Computed values

When TaIr2 (space group Fd-3m) is calculated with PBEsol, the average DOS within approximately ±0.2 eV of the Fermi level is 1.188 states/eV per atom, the VRH shear modulus G is 141.5 GPa, the modulus of elasticity (Hill average) is 370.6 GPa, the elastic modulus C11 is 465.7 GPa, the elastic modulus C12 is 254.1 GPa and the elastic modulus C44 is 171.9 GPa.
We ran r²SCAN+rVV10 on trigonal Ho2O2Se (01-11) grown on rhombohedral MgTiO3 (01-12) and found that its work of separation per unit area is 1.14 J/m², its d_min (film–substrate) is 2.01 angstrom and its interface dipole potential step ΔV is 0.22 eV.
When TlCoHfS3 (thallium cobalt hafnium sulfide) (space group P2_1/m, monoclinic) is calculated with r2SCAN, the effective hole mass parallel to b is 1.7 m_e and the m_h* at 2° from [101] is 7.8 m_e.
We ran r2SCAN on a (110) film of Pb3S2I2 (about 12 Å thick (on the ordered crystal's own axes)) and found that its valence band maximum below the vacuum level is 5.52 eV.
We ran HSE06 on Nb3Ir (space group Pm-3n) and found that its Debye temperature T_D is 422 K. Experiment gives it a Debye temperature of 409 K (A15).
We ran r2SCAN on Er2ZrS5 (erbium zirconium sulfide) (space group Pnma, orthorhombic) and found that its c-axis hole effective mass is 0.54 m_e, its effective hole mass parallel to b is 0.84 m_e and its hole eff. mass (a direction) is 0.92 m_e.
We ran r2SCAN on Bi1 F1 O3 Te1 (space group Pca2_1, orthorhombic) and found that its Pugh ratio (K/G) is 2.47, its longitudinal acoustic velocity is 3.54 km/s, its transverse elastic wave velocity v_t is 1.82 km/s, its Debye-averaged speed of sound is 2.04 km/s, its Debye temperature T_D is 245 K and its minimum lattice thermal conductivity is 0.65 W/mK.
We ran r²SCAN+U on NiSn3F9 (nickel tin fluoride) (space group Cc, monoclinic) and found that its per-atom electron population of the occupied Ni(3d) states is 8.1, its Ni 3d-band center vs. VBM (occupied states) is -3.36 eV, its per-atom electron population of the occupied Sn(5s) states is 1.6, its Sn 5s-band center vs. VBM (occupied states) is -3.79 eV, its per-atom electron population of the occupied Sn(5p) states is 0.8 and its Sn 5p-band center vs. VBM (occupied states) is -4.27 eV.
We ran r²SCAN+rVV10 on ZnTe (zinc telluride) and found that its zinc phonon band centre is 140 1/cm and its tellurium phonon band centre is 117 1/cm.
When FeSb2 (space group I4/mcm) is calculated with r2SCAN, the bare intraband plasma frequency ħω_p is 5.20 eV, the lowest principal unscreened plasma frequency is 4.95 eV, the first (lowest) plasmon energy is 17.18 eV, the localised surface plasmon Q factor (−ε_1/ε_2) for 633 nm light is 0.14, the solar-weighted absorptance of an optically thick sample is 34 % and the visible light transmission (VLT) through a 10 nm film is 14 %.
When the H_O defect in amorphous zinc-tin-oxygen (20 at.% Zn, 20 at.% Sn and 60 at.% O) is calculated with HSE06 (remark: this method failed its lab check; a learned potential made the glass; only 2 of 6 sites gave a value), the σ of ε(+1/0) − E_VBM over sites is 0.01 eV and the σ of ε(0/-1) − E_VBM over sites is 0.27 eV.
We ran r2SCAN on Cu3P11 (copper phosphide) (space group Cm, monoclinic) and found that its energy offset between the first and second valence bands is 0.23 eV.